DFT results

ordered Hg0.5Zn0.5Te (P-4m2) by r2SCAN+rVV10 → mass per unit volume 6.92 g/cm³, E_hull (compound itself excluded from the hull) 11 meV atom⁻¹, cohesive energy Ec 2.19 eV atom⁻¹
LiCu2(BF4)F4 (P21/c) by r2SCAN+rVV10 → formation energy from the elements -2.47 eV atom⁻¹
fcc niobium dihydride by PBEsol, quasi-harmonic to first order → αL (directional mean, 300 K, PBEsol) 4.9 ppm/°C, average linear thermal expansion coefficient from 300 to 1000 K calculated with PBEsol 8.7 ppm/°C, mode-averaged Grüneisen parameter at 300 K calculated with the PBEsol functional 1.26
Zn2As2O7 (zinc pyroarsenate) (C2/m) by HSE06@PBE → calculated band gap 3.56 eV